{"compound": "ZrTa14W", "space_group": "Cmmm, No. 65", "method": "r²SCAN", "width of hyperbolic range [eV]": 0.00, "mean interband ε2 from 800 to 2500 nm": 18}
{"compound": "SrFe2P2", "space_group": "I4/mmm", "method": "r²SCAN", "bulk modulus [GPa]": 62}
{"compound": "Sr4SnTe5", "space_group": "I4, No. 79", "method": "r2SCAN+rVV10", "rms displacement at 298 K (Sr, c) [Å]": 0.113, "rms displacement at 298 K (Sr, perpendicular to c) [Å]": 0.114, "rms displacement at 298 K (Sn, c) [Å]": 0.133, "rms displacement at 298 K (Sn, perpendicular to c) [Å]": 0.139, "rms displacement at 298 K (Te, c) [Å]": 0.114, "rms displacement at 298 K (Te, perpendicular to c) [Å]": 0.111}
{"compound": "CaRuPd2Ga4", "space_group": "R-3m", "method": "r²SCAN", "field gradient Vzz (Ca) [×10²¹ V/m²]": 0.80, "field gradient's asymmetry (Ca)": 0.00, "quadrupole coupling size (Ca) [MHz]": 0.791, "highest NQR line (Ca) [MHz]": 0.169, "field gradient Vzz (Pd) [×10²¹ V/m²]": -0.93, "field gradient's asymmetry (Pd)": 0.00}
{"compound": "Nb3VZn2C2", "space_group": "P3m1, No. 156", "method": "GGA-PBEsol", "remark": "without LO-TO splitting", "top optical phonon [cm-1]": 687}
{"compound": "SrSi7P10", "space_group": "P1, No. 1", "system": "calculated at 300 K", "method": "r²SCAN", "frequency below which heat is carried (50%) [cm-1]": 86, "frequency below which heat is carried (90%) [cm-1]": 242}
{"compound": "Ca2NiN2", "space_group": "I4/mmm", "system": "at 300 K", "method": "r²SCAN", "lattice thermal conductivity (a) [W/(m K)]": 12, "lattice thermal conductivity (b) [W/(m K)]": 12, "lattice thermal conductivity (c) [W/(m K)]": 18}
{"compound": "Sr4Be2Al6O3(BO3)8", "space_group": "R32, No. 155", "method": "r²SCAN", "electronic permittivity": 2.32, "lowest optical vibration at Γ [cm⁻¹]": 24, "highest vibration at Γ, with the longitudinal shift [cm⁻¹]": 1415}